Task: estimate the r2SCAN result for CsNdZnTe₃ (#63) (remark: 4f moments left out).
Answer: magnetic moment per atom 0.00 μB/atom

Q: What does r2SCAN give for Fe₆CoRu (#166)?
A: The formation energy per atom is -0.03 eV atom⁻¹.

Task: estimate the r²SCAN + spin-orbit coupling result for YNbRh₂Sb₂ (#31) (remark: The undoped crystal's own electrons and holes change the coefficient by 10 μV/K or more up to 10¹⁸ per cm³ at 600 K and up to 10¹⁹ at 900 K, and the second set's often at heavier doping and lower temperature too. Those values hang on the gap, and on giving electrons and holes the same relaxation time. HSE06 gives these bands a gap of 1.07 eV).
Answer: Seebeck tensor component S_aa at 600 K without doping 262 uV/K, Seebeck tensor component S_aa at 900 K without doping 157 uV/K, thermoelectric power of the undoped crystal parallel to the b axis at 600 K -560 uV/K, thermoelectric power of the undoped crystal parallel to the b axis at 900 K -278 uV/K, thermoelectric power of the undoped crystal parallel to the c axis at 600 K -222 uV/K and thermoelectric power of the undoped crystal parallel to the c axis at 900 K -221 uV/K

Task: estimate the r²SCAN+U+rVV10 result for CsCoRhCl₆ (#5).
Answer: spin splitting between the valence band edges 0.04 eV and energy separation between the spin-up and spin-down conduction band minima 0.01 eV